First-principles data

compound & space group & functional & remark & result \\
\hline
amorphous Al$_{0.51}$Mg$_{0.29}$Y$_{0.2}$O$_{0.94}$N$_{0.28}$ & - & r2SCAN+rVV10 & a learned potential made the glass & vibrational entropy at 300 K 1.89 k_B per atom; phonon zero-point energy 80.4 meV per atom \\
SrWN$_{3}$ & No. 12 & r2SCAN meta-GGA & - & constant-volume heat capacity at 50 K 20.0 J/(mol K); constant-volume heat capacity at 100 K 45.0 J/(mol K); constant-volume heat capacity at 200 K 75.5 J/(mol K); constant-volume heat capacity at 298 K 92.5 J/(mol K); constant-volume heat capacity at 600 K 113.5 J/(mol K); constant-volume heat capacity at 1000 K 120.5 J/(mol K) \\
TiMo$_{3}$ & No. 11 & r2SCAN meta-GGA & - & formation energy relative to the convex hull 4 meV per atom; atomization energy per atom 5.53 eV/atom; electronic DOS g(E$_{F}$) 0.58 per eV per atom; band-structure Sommerfeld coefficient γ$_{band}$ 5.44 mJ/(mol K²); ρ 8.92 g/cm^3 \\
Ti$_{3}$Rh$_{4}$Au & No. 123 & r2SCAN meta-GGA & - & formation energy relative to the convex hull 59 meV per atom; atomization energy per atom 5.62 eV/atom; electronic DOS g(E$_{F}$) 0.51 per eV per atom; band-structure Sommerfeld coefficient γ$_{band}$ 9.52 mJ/(mol K²); ρ 10.47 g/cm^3; energy of formation including the spin-orbit interaction -0.719 eV/atom \\